Simulation summary

Ti7VN8 (space group Fm-3m)
functional: r²SCAN
magnetic moment: 1.14 μB/formula unit

Pt5MgCsP2 (space group P4/mmm)
functional: r²SCAN+rVV10
magnetic moment: 0.00 μB/formula unit

VNbSrO6 (space group P2_12_12_1)
functional: r²SCAN
magnetic moment: 0.00 μB/formula unit

magnesium dimolybdate (MgMo2O7) (space group P2_1)
functional: r²SCAN
magnetic moment: 0.00 μB/formula unit